Q: What does PBEsol give for Y2ZnGeN4 [I-4, tetragonal]?
A: The formation energy per atom is -0.83 eV per atom.

Q: What does PBEsol give for LiAl2B6 [P6/mmm, hexagonal]?
A: The K_0 is 178 GPa.

Q: What does r2SCAN give for MgCoP [Pnma, orthorhombic]?
A: The log-log slope of magnetic moment versus volume is 5.52 and the bulk modulus (K) is 132 GPa.

Q: What does HISS give for FrNaH2 (100) [P4/nmm, tetragonal] (4.5 Å slab)?
A: The computed direct band gap is 3.977 eV.

Q: What does r²SCAN+rVV10 give for Cs3LiMg2Br8 [P-3m1, trigonal]?
A: The absolute value of eQV_zz/h at the magnesium nucleus is 5.14 MHz and the frequency of the uppermost Mg NQR line is 1.54 MHz.

Task: estimate the r²SCAN+D3(BJ)-ATM result for a nanosheet of MgMoO4 [C2/c, monoclinic] (2 monolayers).
Answer: cleavage energy E_cl 0.35 J/m^2

Q: What does r²SCAN with HSE06's shift give for amorphous Al56Si16Y16B12 oxide (remark: a learned potential made the glass)?
A: The computed Tauc optical gap is 6.309 eV and the n(633 nm) is 1.695.

Task: estimate the r2SCAN result for MgCoAl2 (130) [Cmcm, orthorhombic] (non-spin-polarized).
Answer: work function Φ 3.61 eV

Task: estimate the r²SCAN+rVV10 result for Ba2GaSnAs [P21/m, monoclinic] (for T = 300 K).
Answer: 50% quantile of the κ_L-weighted phonon frequency distribution for a 100 nm grain size 41 cm^-1 and 90% quantile of the κ_L-weighted phonon frequency distribution for a 100 nm grain size 82 cm^-1

Q: What does r2SCAN give for V5Co [Cmmm, orthorhombic]?
A: The resistivity × MFP, worst axis is 12.5 ×10⁻¹⁶ Ω m² and the degree of spin polarization of the current is -11 %.

Q: What does r2SCAN give for Na3MnRh2Se6 [C2/m]?
A: The magnetic moment at the Mn site is 3.95 μ_B.

Q: What does r2SCAN give for VRuIr2 [Ama2, orthorhombic] (remark: metallic, and in good metals electrons carry most of the heat)?
A: The Pugh's ratio B/G is 1.79, the longitudinal sound velocity v_L is 5.97 km s⁻¹, the shear-wave speed c_s is 3.38 km s⁻¹, the mean sound speed is 3.75 km s⁻¹, the Debye temperature is 468 K and the glass limit of κ_lat is 1.2 W/(m·K).

Q: What does r²SCAN+U give for BaV2(P2O7)2 [P-1, triclinic] (for T = 300 K)?
A: The cubic-to-harmonic force ratio in percent at classical thermal displacements is 13, the Γ_4ph as a percentage of Γ_total for heat-carrying phonons is 8 and the 100 × κ_C/(κ_P + κ_C) is 9.

Q: What does r2SCAN give for HfZr2IrAg2Al3 [Amm2]?
A: The average interband contribution to Im(ε) in the 800–2500 nm range is 30.

Task: estimate the r2SCAN result for LaRh2Al10 [Cmcm, orthorhombic].
Answer: 3p-projected electron count per Al site in the occupied bands 2.1 and occupied Al 3p band center relative to the Fermi level -4.33 eV

Q: What does r²SCANh give for Mg2HgN2 [C2/m, monoclinic]?
A: The computed band-gap energy is 2.03 eV.

Q: What does r2SCAN give for Zr2Ni12P7 [P-6, hexagonal]?
A: The K_0 is 207 GPa.

Task: estimate the r2SCAN result for MgHfPt2 [Cmcm, orthorhombic].
Answer: avg. Bader charge (Mg) 1.62 e, avg. Bader charge (Hf) 1.90 e and avg. Bader charge (Pt) -1.76 e

Q: What does r2SCAN give for Ca8Ga2Sn [C2/m, monoclinic]?
A: The log-log slope of magnetic moment versus volume is 1.24 and the bulk modulus (K) is 26.5 GPa.

Q: What does r2SCAN give for langasite-type Ba3Ga3NbSi2O14?
A: The Fröhlich coupling constant α for electrons is 4.41, the electron polaron stabilization energy is 268 meV, the hole Fröhlich parameter α_h is 8.64 and the average longitudinal optical (LO) phonon energy is 57 meV.

Q: What does r2SCAN give for Ba2CmTaO6 [R-3, rhombohedral]?
A: The cell volume per atom is 15.7 Å3/atom.

Task: estimate the PBEsol+DMFT result for a neutral Ti vacancy in Zr2TiGe2 [P4/mbm, tetragonal] (calculated in a cell of 30 atoms).
Answer: largest local d moment surviving at long times in the paramagnet 0.422 μ_B and largest instantaneous d-shell moment m_inst 1.668 μ_B

Q: What does r2SCAN give for MnRh3In2 [Cmmm, orthorhombic]?
A: The PDOS(E_F) of manganese 3d orbitals per eV per atom of Mn is 0.14, the PDOS(E_F) of rhodium 4d orbitals per eV per atom of Rh is 0.24, the PDOS(E_F) of indium 5s orbitals per eV per atom of In is 0.012 and the PDOS(E_F) of indium 5p orbitals per eV per atom of In is 0.11.

Task: estimate the r²SCAN+U result for Ca3Cu2V3O12 [Fddd].
Answer: magnetic polarization J 0.049 T and electron spin polarisation at ε_F -100 %

Task: estimate the r2SCAN result for the 99Ru Mössbauer resonance in BaRuAgP [P4/nmm, tetragonal].
Answer: Ru isomer shift δ (vs. Ru metal) -0.38 mm/s, e²qQ for Ru 0.46 mm/s, electric field gradient (EFG) V_zz at ruthenium nuclei 5.98 ×10²¹ V/m² and EFG asymmetry parameter η at the Ru site 0.00

Q: What does r2SCAN give for Mg3IrPd2Sn3 [P-62m, hexagonal]?
A: The shear modulus of elasticity is 21.9 GPa, the Young's modulus is 61.0 GPa, the Poisson's ratio is 0.39, the ρ is 8.35 g cm⁻³, the bulk modulus (K) is 93.9 GPa and the A^U is 0.96.

Task: estimate the r²SCAN+rVV10 with HSE06 band edges result for Hg vacancy in HgZn2Te3 [Cc] (in the growth that favours it most).
Answer: midgap formation energy 0.66 eV

Task: estimate the r2SCAN result for Zr2V2C3 [C2/m, monoclinic].
Answer: K_0 208 GPa

Q: What does r²SCAN+U give for Sr4MnTiO8 [Cmmm, orthorhombic] (for T = 600 K)?
A: The 50% quantile of the κ_L-weighted phonon frequency distribution for a 100 nm grain size is 91 cm^-1 and the 90% quantile of the κ_L-weighted phonon frequency distribution for a 100 nm grain size is 383 cm^-1.

Q: What does r2SCAN give for Y2MgAg6 [C2/m, monoclinic]?
A: The avg. Bader charge (Y) is 1.66 e, the avg. Bader charge (Mg) is 1.51 e and the avg. Bader charge (Ag) is -0.80 e.

Q: What does HSE06 + SOC give for free carriers (electrons) in K2CuVS4 [Fddd, orthorhombic]?
A: The (PF/τ)_max (300 K) is 11 ×10¹⁰ W/(m K² s), the (PF/τ)_max (600 K) is 18 ×10¹⁰ W/(m K² s) and the (PF/τ)_max (900 K) is 21 ×10¹⁰ W/(m K² s).

Q: What does r2SCAN give for YZrZn17 [R3m, rhombohedral]?
A: The K_0 is 103 GPa.